First-principles data

When rhombohedral NaZrS2 [#166] is calculated with r²SCAN, the unit cell volume (hexagonal axes) is 237.7 Å³ and the number of atoms in the cell is 12. When orthorhombic CrMnIrNi [#47] is calculated with PET-OMat-S (machine-learned potential) (remark: not the ground state), the unit cell volume is 49.43 Å³ and the number of formula units Z is 1. When orthorhombic Hg3S2Cl2 [#22] is calculated with r²SCAN, the unit cell volume is 1594 Å³, the number of formula units Z is 8 and the volume per atom is 28.46 Å³. When hexagonal TaWRuC [#187] is calculated with GGA-PBEsol, the volume of the conventional unit cell is 104.9 Å³ and the number of atoms in the cell is 8.